{"formula": "calcium manganese arsenide (CaMn2As2)", "sg": "P-3m1", "case": "T = 300 K", "xc": "DFT (r2SCAN)", "median MFP of heat-carrying phonons [nm]": 28, "median group velocity of heat-carrying phonons [km/s]": 2.4, "median lifetime of heat-carrying phonons [ps]": 11}
{"formula": "MgS2O6F2", "sg": "P-3", "case": "T = 300 K", "xc": "r2SCAN+rVV10", "median MFP of heat-carrying phonons [nm]": 9.4, "median lifetime of heat-carrying phonons [ps]": 3.0}
{"formula": "AlTe", "sg": "P63/mmc", "case": "at 600 K", "xc": "r2SCAN+rVV10", "median MFP of heat-carrying phonons [nm]": 47, "median group velocity of heat-carrying phonons [km/s]": 2.0, "median lifetime of heat-carrying phonons [ps]": 22}
{"formula": "barium zinc arsenide (BaZn2As2)", "sg": "P-3m1", "case": "T = 300 K", "xc": "DFT (r2SCAN)", "median MFP of heat-carrying phonons [nm]": 44, "median group velocity of heat-carrying phonons [km/s]": 2.2, "median lifetime of heat-carrying phonons [ps]": 17}
{"formula": "orthorhombic CoTmO3", "case": "T = 300 K", "xc": "r2SCAN+U", "median MFP of heat-carrying phonons [nm]": 80, "median group velocity of heat-carrying phonons [km/s]": 3.1, "median lifetime of heat-carrying phonons [ps]": 21}
{"formula": "Ba6TeSe3S2", "sg": "C2/m", "case": "at 600 K", "xc": "r2SCAN+rVV10", "median MFP of heat-carrying phonons [nm]": 19, "median group velocity of heat-carrying phonons [km/s]": 1.8, "median lifetime of heat-carrying phonons [ps]": 8.9}
{"formula": "wurtzite GaSb", "sg": "P63mc", "case": "at 300 K", "xc": "r2SCAN+rVV10", "median MFP of heat-carrying phonons [nm]": 260, "median group velocity of heat-carrying phonons [km/s]": 2.1, "median lifetime of heat-carrying phonons [ps]": 140}
{"formula": "CrSnP2O8", "sg": "P2_1/m", "case": "T = 300 K", "xc": "r2SCAN+U", "median MFP of heat-carrying phonons [nm]": 37, "median group velocity of heat-carrying phonons [km/s]": 2.8, "median lifetime of heat-carrying phonons [ps]": 12}
{"formula": "BaSrMg2Si2", "sg": "P4mm", "case": "at 300 K", "xc": "DFT (r2SCAN)", "median MFP of heat-carrying phonons [nm]": 50, "median group velocity of heat-carrying phonons [km/s]": 2.6, "median lifetime of heat-carrying phonons [ps]": 18}
{"formula": "inverse spinel Fe2CuO4", "sg": "Imma", "case": "T = 600 K", "xc": "r2SCAN+U", "median MFP of heat-carrying phonons [nm]": 40, "median group velocity of heat-carrying phonons [km/s]": 3.4, "median lifetime of heat-carrying phonons [ps]": 9.3}
{"formula": "calcium indium antimonide (Ca5In2Sb6)", "sg": "Pbam", "case": "T = 600 K", "xc": "r2SCAN+rVV10", "median MFP of heat-carrying phonons [nm]": 10, "median group velocity of heat-carrying phonons [km/s]": 1.8, "median lifetime of heat-carrying phonons [ps]": 5.2}
{"formula": "scandium indium hafnium selenide (Sc3In3HfSe8)", "sg": "R-3m", "case": "T = 300 K", "xc": "r2SCAN+rVV10", "median MFP of heat-carrying phonons [nm]": 3.8, "median group velocity of heat-carrying phonons [km/s]": 1.8, "median lifetime of heat-carrying phonons [ps]": 2.8}
{"formula": "rubidium neodymium tungsten oxide (RbNdW2O8)", "sg": "C2/c", "case": "T = 600 K", "xc": "DFT (r2SCAN)", "median MFP of heat-carrying phonons [nm]": 7.8, "median group velocity of heat-carrying phonons [km/s]": 2.2, "median lifetime of heat-carrying phonons [ps]": 3.5}
{"formula": "Al3CrO6", "sg": "Pc", "case": "at 300 K", "xc": "r2SCAN+U", "median MFP of heat-carrying phonons [nm]": 82, "median group velocity of heat-carrying phonons [km/s]": 5.7, "median lifetime of heat-carrying phonons [ps]": 12}
{"formula": "La5B4N9", "sg": "Pbcm", "case": "T = 600 K", "xc": "DFT (r2SCAN)", "median MFP of heat-carrying phonons [nm]": 8.5, "median group velocity of heat-carrying phonons [km/s]": 2.8, "median lifetime of heat-carrying phonons [ps]": 3.0}
{"formula": "YbClF", "sg": "P4/nmm", "case": "T = 600 K", "xc": "DFT (r2SCAN)", "median MFP of heat-carrying phonons [nm]": 5.1, "median group velocity of heat-carrying phonons [km/s]": 2.0, "median lifetime of heat-carrying phonons [ps]": 2.8}
{"formula": "ordered ZnTe0.75Se0.25", "sg": "P-43m", "case": "T = 300 K", "xc": "r2SCAN+rVV10", "median MFP of heat-carrying phonons [nm]": 210, "median group velocity of heat-carrying phonons [km/s]": 2.1, "median lifetime of heat-carrying phonons [ps]": 110}
{"formula": "BiTeCl", "sg": "P6_3mc", "case": "T = 600 K", "xc": "r2SCAN+rVV10", "median MFP of heat-carrying phonons [nm]": 11, "median group velocity of heat-carrying phonons [km/s]": 1.4, "median lifetime of heat-carrying phonons [ps]": 8.5}
{"formula": "mercury tin selenide (Hg2SnSe4)", "sg": "I-4", "case": "T = 300 K", "xc": "r2SCAN+rVV10", "median MFP of heat-carrying phonons [nm]": 42, "median group velocity of heat-carrying phonons [km/s]": 1.4, "median lifetime of heat-carrying phonons [ps]": 29}
{"formula": "B19 RhMo", "case": "T = 600 K", "xc": "DFT (r2SCAN)", "median MFP of heat-carrying phonons [nm]": 12, "median group velocity of heat-carrying phonons [km/s]": 2.2, "median lifetime of heat-carrying phonons [ps]": 5.5}
{"formula": "Tb3NS3", "sg": "Pnma", "case": "at 300 K", "xc": "DFT (r2SCAN)", "median MFP of heat-carrying phonons [nm]": 21, "median group velocity of heat-carrying phonons [km/s]": 1.9, "median lifetime of heat-carrying phonons [ps]": 11}
{"formula": "BaSrMgSb2", "sg": "Cmc21", "case": "at 300 K", "xc": "r2SCAN+rVV10", "median MFP of heat-carrying phonons [nm]": 21, "median group velocity of heat-carrying phonons [km/s]": 1.7, "median lifetime of heat-carrying phonons [ps]": 12}
{"formula": "barium iron niobium oxide (Ba2FeNbO6)", "sg": "P6_3/mmc", "case": "T = 300 K", "xc": "r2SCAN+U", "median MFP of heat-carrying phonons [nm]": 31, "median group velocity of heat-carrying phonons [km/s]": 3.0, "median lifetime of heat-carrying phonons [ps]": 8.0}
{"formula": "KAgTe", "sg": "P63/mmc", "case": "at 300 K", "xc": "r2SCAN+rVV10", "median MFP of heat-carrying phonons [nm]": 25, "median group velocity of heat-carrying phonons [km/s]": 1.8, "median lifetime of heat-carrying phonons [ps]": 12}
{"formula": "Sr2CuO2Br2", "sg": "I4/mmm", "case": "at 300 K", "xc": "r2SCAN+rVV10", "median MFP of heat-carrying phonons [nm]": 13, "median group velocity of heat-carrying phonons [km/s]": 2.3, "median lifetime of heat-carrying phonons [ps]": 6.1}
{"formula": "CuCaP2O7", "sg": "P2_1/c", "case": "T = 600 K", "xc": "DFT (r2SCAN)", "median MFP of heat-carrying phonons [nm]": 8.7, "median group velocity of heat-carrying phonons [km/s]": 3.1, "median lifetime of heat-carrying phonons [ps]": 2.3}
{"formula": "monoclinic MoZnO4", "case": "T = 600 K", "xc": "DFT (r2SCAN)", "median MFP of heat-carrying phonons [nm]": 2.0, "median group velocity of heat-carrying phonons [km/s]": 2.8, "median lifetime of heat-carrying phonons [ps]": 0.82}
{"formula": "D022 Pd3Ta", "case": "T = 300 K", "xc": "DFT (r2SCAN)", "median MFP of heat-carrying phonons [nm]": 15, "median group velocity of heat-carrying phonons [km/s]": 2.0, "median lifetime of heat-carrying phonons [ps]": 8.1}
{"formula": "strontium calcium antimonide (SrCa2Sb2)", "sg": "P-3m1", "case": "T = 300 K", "xc": "r2SCAN+rVV10", "median MFP of heat-carrying phonons [nm]": 28, "median group velocity of heat-carrying phonons [km/s]": 2.1, "median lifetime of heat-carrying phonons [ps]": 11}
{"formula": "platinum gallium chromium oxide (PtGaCrO6)", "sg": "P4_2nm", "case": "T = 600 K", "xc": "DFT (r2SCAN)", "median MFP of heat-carrying phonons [nm]": 34, "median group velocity of heat-carrying phonons [km/s]": 3.7, "median lifetime of heat-carrying phonons [ps]": 7.6}
{"formula": "InLaPO", "sg": "R-3m", "case": "T = 300 K", "xc": "DFT (r2SCAN)", "median MFP of heat-carrying phonons [nm]": 99, "median group velocity of heat-carrying phonons [km/s]": 2.5, "median lifetime of heat-carrying phonons [ps]": 37}
{"formula": "indium gallium nitride (InGa2N3)", "sg": "Cc", "case": "T = 300 K", "xc": "DFT (r2SCAN)", "median MFP of heat-carrying phonons [nm]": 290, "median group velocity of heat-carrying phonons [km/s]": 3.6, "median lifetime of heat-carrying phonons [ps]": 70}